Calculated properties

vacancy-ordered double perovskite Cs2TeCl6 (space group Fm-3m) | AFQMC on cohesion (against r2SCAN+rVV10) | AFQMC correction to E_coh -0.09 eV/atom
K₂TeBr₄ (space group #139) | AFQMC on cohesion (against r2SCAN+rVV10) | AFQMC correction to E_coh -0.04 eV/atom
Sr₄GeBr₄ (space group #12) | AFQMC on cohesion (against r2SCAN) | AFQMC correction to E_coh -0.03 eV/atom